{"formula": "RbNa(BH4)2", "sg": "R-3m, #166", "xc": "r2SCAN+rVV10", "ΔHf [eV per atom]": -0.41}
{"formula": "MoSiC2", "sg": "R3m", "xc": "r2SCAN+SOC", "ΔHf [eV per atom]": 0.22}
{"formula": "YMn7O12", "sg": "Im-3", "xc": "DFT-r2SCAN", "ΔHf [eV per atom]": -2.29}
{"formula": "ordered Cd0.5Hg0.5Se", "sg": "P-4m2, #115", "xc": "DFT-PBEsol", "ΔHf [eV per atom]": -0.38}
{"formula": "Li2MgO2", "sg": "P-3m1, #164", "xc": "DFT-r2SCAN", "ΔHf [eV per atom]": -2.35}
{"formula": "Na4LiF5", "sg": "R-3m", "xc": "DFT-PBE", "ΔHf [eV per atom]": -2.73}
{"formula": "SrCaAg2I6", "sg": "R-3, #148", "xc": "r2SCAN+rVV10", "ΔHf [eV per atom]": -1.19}
{"formula": "RbBaAs", "sg": "P-62m", "xc": "r2SCAN+rVV10", "ΔHf [eV per atom]": -0.93}
{"formula": "ordered Sr0.5Ca0.5Br2", "sg": "P2/c, #13", "xc": "optB88-vdW", "ΔHf [eV per atom]": -2.18}
{"formula": "YB2C2", "sg": "Pmmm, #47", "xc": "DFT-r2SCAN", "ΔHf [eV per atom]": -0.37}
{"formula": "BaHf(BO3)2", "sg": "R-3, #148", "xc": "r2SCAN+rVV10", "ΔHf [eV per atom]": -3.25}
{"formula": "Th3CdN", "sg": "Pm-3m, #221", "xc": "DFT-PBEsol", "ΔHf [eV per atom]": -0.69}
{"formula": "Ta3W2Si3C", "sg": "P63/mcm, #193", "xc": "DFT-r2SCAN", "ΔHf [eV per atom]": -0.47}
{"formula": "Li3Mn2SnAs", "sg": "P4/nmm", "xc": "DFT-r2SCAN", "ΔHf [eV per atom]": -0.48}
{"formula": "LaIrCu4", "sg": "Cmmm", "xc": "DFT-r2SCAN", "ΔHf [eV per atom]": -0.30}
{"formula": "NaAcSe2", "sg": "R-3m, #166", "xc": "DFT-r2SCAN", "ΔHf [eV per atom]": -2.02}
{"formula": "ScBeZn", "sg": "Imma", "xc": "DFT-PBE", "ΔHf [eV per atom]": -0.19}
{"formula": "LiRh2Ge", "sg": "Fm-3m, #225", "xc": "DFT-PBEsol", "ΔHf [eV per atom]": -0.66}
{"formula": "Ta5NbFe7", "sg": "R3m, #160", "xc": "SevenNet-l3i5 (machine-learned potential)", "ΔHf [eV per atom]": -0.24}
{"formula": "Ca3Ni5Ga", "sg": "P-1, #2", "case": "non-spin-polarized", "xc": "DFT-r2SCAN", "ΔHf [eV per atom]": -0.23}
{"formula": "CsMgAuSe2", "sg": "Cccm", "xc": "DFT-r2SCAN", "ΔHf [eV per atom]": -1.14}
{"formula": "Na2ZnSnS4", "sg": "I-4, #82", "xc": "DFT-r2SCAN", "ΔHf [eV per atom]": -0.99}
{"formula": "CaZn2", "sg": "Imma, #74", "xc": "DFT-r2SCAN", "ΔHf [eV per atom]": -0.32, "measured": "formation enthalpy -0.325 eV/atom (298 K)"}
{"formula": "LaIrSi3", "sg": "I4mm, #107", "xc": "DFT (LDA)", "ΔHf [eV per atom]": -0.91}
{"formula": "AgCuIn4", "sg": "I422, #97", "xc": "DFT-PBEsol", "ΔHf [eV per atom]": -0.02}
{"formula": "CsMnBr3", "sg": "Pm-3m, #221", "xc": "r2SCAN+U", "ΔHf [eV per atom]": -1.61}
{"formula": "CaLa2CoO6", "sg": "R-3", "xc": "r2SCAN+U", "ΔHf [eV per atom]": -2.86}
{"formula": "Cs2MnFeCl6", "sg": "P-3m1, #164", "xc": "r2SCAN+rVV10", "ΔHf [eV per atom]": -1.88}
{"formula": "ZnMnS2", "sg": "P3m1, #156", "xc": "DFT-r2SCAN", "ΔHf [eV per atom]": -1.04}
{"formula": "LiLaSnSe4", "sg": "Ama2, #40", "xc": "r2SCAN+rVV10", "ΔHf [eV per atom]": -1.33}
{"formula": "K4Cu2Te5", "sg": "Imm2, #44", "xc": "DFT-r2SCAN", "ΔHf [eV per atom]": -0.76}
{"formula": "chalcopyrite ZnSiP2", "xc": "DFT-r2SCAN", "ΔHf [eV per atom]": -0.40, "measured": "formation enthalpy -123.9 kJ/mol"}